Simulation summary

Pd₂CuSn intermetallic (#123)
functional: r²SCAN
volume: 15 Å³/atom

AgAlTe₂(103) on RuAs₂(001)
functional: r2SCAN+rVV10
work of separation: 1.18 J/m²
shortest distance across: 2.39 Å
interface dipole: 0.46 eV

YPdAl₄Ge₂ (yttrium palladium aluminum germanide) (#166)
functional: r2SCAN, intrinsic part, bands filled at 300 K
spin Hall conductivity in r2SCAN with the spin along its own flow: 21 ħ/e S/cm
spin Hall conductivity in r2SCAN: 6 ħ/e S/cm

Mo₂VSnSe₈ (molybdenum vanadium tin selenide) (#156)
functional: r2SCAN+rVV10
remark: doubtful: it includes the strain energy of another functional's geometry
energy of formation: -0.5 eV/atom